First-principles data

Formula & Symmetry & Case & Functional & Remark & Result \\
\hline
hafnium(0001) [P63/mmc] on alumina(0001) [R-3c] & - & - & r²SCAN+rVV10 & - & smallest cross-interface atomic separation 2.23 Å; interfacial dipole energy 1.46 eV \\
langasite-type TaGa3Ca3Si2O14 & - & - & r2SCAN meta-GGA & - & net spin moment 0.0 μB per atom \\
hexagonal Mn6ZrSi6 & No. 191 & - & r²SCAN+DMFT at 600 K with a fixed double counting, paramagnetic & - & paramagnetic DMFT band gap 0.0 eV; maximum instantaneous local moment along a single axis (DMFT) 2.16 μ_B \\
Al0.86La0.08Y0.06O0.91N0.39 glass & - & - & r²SCAN+rVV10 & a learned potential made the glass & density ρ 3.59 g/cc \\
rhombohedral AlLaO3 & No. 167 & mercury substituting for aluminum, 1 in 14 & r2SCAN meta-GGA & doubtful & energy of substitution 11.5 eV \\
Ca2HgSb & Amm2 & - & r²SCAN+rVV10 & - & volume-specific absorption cross-section σ_abs/V of a small sphere in H₂O (400–700 nm) 12 μm²/μm³; volume-specific absorption cross-section σ_abs/V of a small sphere in H₂O (700–1350 nm) 7.7 μm²/μm³ \\
tetragonal Na2KBN2 & No. 139 & (110) slab, terminated by half a plane of Na over KBN2 & r2SCAN meta-GGA & - & Δz of surface Na (positive away from the slab center) -0.17 Å \\
monoclinic RhScLi2O4 & No. 10 & - & DFT (PBEsol) & - & lattice constant a 4.995 Å; unit cell dimension b 3.072 Å; lattice constant c 5.209 Å \\